ScAl2N3 (space group I-4m2); WC; unit cell volume 140.8 Å³; number of formula units Z 2
SrRuHgH6 (space group R3m); AM05; unit cell volume (hexagonal axes, 27 atoms) 300.6 Å³
Sr2LuNbO6 (space group P4/mmm); DFT-LDA; unit cell volume (Z = 1) 135.8 Å³; volume per atom 13.58 Å³
LiSrAlF6 (space group P-31c); BEEF-vdW; unit cell volume 242.8 Å³; number of atoms in the cell 18
TiSb3P (space group Pm); DFT-LDA; unit cell volume (5 atoms) 113.7 Å³
trigonal Te (space group P3221); GGA-PBEsol; unit cell volume (3 atoms) 96.20 Å³
MnAu4Cd3 (space group I4/mmm); GGA-PBEsol; unit cell volume (Z = 2) 282.7 Å³
KRbGa2Te4 (space group I422); SCAN+rVV10; unit cell volume (16 atoms) 522.6 Å³
Ce2TiAlO6 (space group R-3); GGA-PBEsol; unit cell volume (hexagonal axes, Z = 3) 336.4 Å³
YOF (space group Imma); r²SCAN; unit cell volume (12 atoms) 211.7 Å³
LiSnF3 (space group R3m); r²SCAN; unit cell volume (hexagonal axes) 200.9 Å³; number of formula units Z 3
SrTa2O6 (space group P-31m); MS2; unit cell volume (Z = 1) 130.2 Å³; volume per atom 14.47 Å³
Li6NH3 (space group Pm-3n); GGA-PBE; unit cell volume 240.2 Å³; number of formula units Z 2
TlY2CuS4 (space group Cmcm); GGA-PBEsol; unit cell volume 705.1 Å³; number of formula units Z 4
NiV3S6 (space group P-1); r²SCAN; unit cell volume 167.1 Å³; number of atoms in the cell 10; volume per atom 16.71 Å³
Bi13Sb2 (space group P-3m1); r2SCAN+rVV10; unit cell volume (Z = 1) 510.3 Å³; volume per atom 34.02 Å³
EuAl4 (space group I4/mmm); SevenNet-l3i5 (machine-learned potential); unit cell volume 214.0 Å³; number of formula units Z 2
FeSi-type OsSi; rev-vdW-DF2; unit cell volume (Z = 4) 109.2 Å³; volume per atom 13.65 Å³
BaCd(CO3)2 (space group R-3); r2SCANh; unit cell volume (hexagonal axes, Z = 3) 414.6 Å³
LiMnGaF6 (space group P321); HSE; unit cell volume 310.0 Å³; number of formula units Z 3
Sc2HfSnB (space group P4/mmm); r²SCAN; unit cell volume (Z = 1) 98.00 Å³; volume per atom 19.60 Å³
Zr2MoAg (space group P4/mmm); r²SCAN; unit cell volume 77.75 Å³; number of atoms in the cell 4; volume per atom 19.44 Å³
Sn2S3 (space group R-3m); rVV10; unit cell volume (hexagonal axes) 753.3 Å³; number of atoms in the cell 30
L12 Fe3Ga (space group Pm-3m); r²SCAN; unit cell volume (Z = 1) 48.28 Å³